Q: What does MS-PBEl give for SrAu3Al2 (space group P6/mmm)?
A: The unit cell volume (Z = 1) is 121.8 Å³.

Task: estimate the r2SCAN+rVV10 result for GeTaS4 (space group C2/m).
Answer: unit cell volume (24 atoms) 531.8 Å³ and volume per atom 22.16 Å³

Q: What does rev-vdW-DF2 give for triclinic silver gallium chloride (AgGaCl4) (space group P-1)?
A: The unit cell volume (Z = 2) is 328.8 Å³.

Q: What does r²SCAN give for orthorhombic lead hafnium oxide (PbHf2O6) (space group Pbcn)?
A: The unit cell volume is 458.6 Å³ and the number of formula units Z is 4.

Task: estimate the r2SCAN+rVV10 result for LiZr2RhIrCuSn2 (space group R3m).
Answer: unit cell volume (hexagonal axes) 799.2 Å³, number of formula units Z 6 and volume per atom 16.65 Å³

Task: estimate the PET-MAD-S 1.6 (machine-learned potential) result for TiZr3Nb2N6 (space group P-6m2).
Answer: unit cell volume 133.8 Å³ and number of formula units Z 1

Q: What does r²SCAN give for orthorhombic intermetallic La2Al3Ga (space group Pmm2)?
A: The unit cell volume is 151.4 Å³ and the number of formula units Z is 1.

Task: estimate the GGA-PBEsol result for monoclinic AlGa5P3As3 (space group Cm).
Answer: unit cell volume (Z = 2) 513.4 Å³

Task: estimate the r²SCAN result for K4OBr2 (space group I4/mmm).
Answer: unit cell volume 438.9 Å³, number of formula units Z 2 and volume per atom 31.35 Å³

Q: What does vdW-DF3-opt2 give for OsTeS (space group P213)?
A: The unit cell volume is 222.1 Å³ and the number of formula units Z is 4.

Task: estimate the PBEsol+SOC result for cubic CsPbCl3 (space group Pm-3m).
Answer: unit cell volume 176.3 Å³ and number of formula units Z 1

Task: estimate the PET-OMat-S (machine-learned potential) result for hexagonal intermetallic AuMg (space group P6_3/mmc).
Answer: unit cell volume (Z = 2) 85.52 Å³

Task: estimate the PET-MAD-S 1.6 (machine-learned potential) result for monoclinic Sn4Si9C (space group Cm).
Answer: unit cell volume 607.1 Å³ and number of formula units Z 2

Task: estimate the r²SCAN result for orthorhombic lithium zinc gallium oxide (LiZn4GaO6) (space group C222).
Answer: unit cell volume 274.1 Å³ and number of formula units Z 2

Q: What does rev-vdW-DF2 give for rhombohedral In4BN4As (space group R3m)?
A: The unit cell volume (hexagonal axes) is 483.5 Å³ and the number of atoms in the cell is 30.

Q: What does r2SCAN+U+rVV10 give for orthorhombic C3H7CoNO7 (space group P2_12_12_1)?
A: The unit cell volume is 753.2 Å³ and the number of formula units Z is 4.

Q: What does GGA-PBEsol give for orthorhombic Ca2Hf2GeCl5 (space group Immm)?
A: The unit cell volume (Z = 2) is 448.2 Å³.

Task: estimate the GGA-PBE result for Li2PdO2 (space group Immm).
Answer: unit cell volume 107.7 Å³ and number of formula units Z 2

Task: estimate the HSE result for tetragonal K2MoCl4Br2 (space group I4/mmm).
Answer: unit cell volume 540.0 Å³, number of formula units Z 2 and volume per atom 30.00 Å³

Task: estimate the HSEsol result for tetragonal calcium zinc oxide (Ca7ZnO8) (space group P4/mmm).
Answer: unit cell volume 207.2 Å³ and number of formula units Z 1

Task: estimate the HSE result for rhombohedral lanthanum palladium zinc oxide (La2PdZnO6) (space group R-3).
Answer: unit cell volume (hexagonal axes, 30 atoms) 369.9 Å³ and volume per atom 12.33 Å³

Q: What does r²SCAN give for monoclinic potassium lithium iridium oxide (K2Li2IrO4) (space group C2/m)?
A: The unit cell volume (Z = 2) is 215.8 Å³.

Q: What does r2SCAN+rVV10 give for orthorhombic calcium hafnium oxide (Ca2HfO4) (space group Pbam)?
A: The unit cell volume (14 atoms) is 181.7 Å³.

Task: estimate the r²SCAN result for tetragonal scandium aluminum nitride (ScAlN2) (space group P4/mmm).
Answer: unit cell volume 40.03 Å³, number of atoms in the cell 4 and volume per atom 10.01 Å³